Calculated properties

At the DFT-r2SCAN level, rhombohedral ordered In0.4Ga0.6P0.8Sb0.2 (No. 160) (-3% uniaxial strain along [11-20]) shows a mean atomic volume of 23.7 Å3/atom.
At the DFT-PBEsol level, Ru4PdSi5 (P4/mmm) shows a mean atomic volume of 12.6 Å3/atom.